{"compound": "AuAsTe", "space_group": "Pca2_1, #29", "method": "HSE", "theoretical electronic band gap [eV]": 0.82}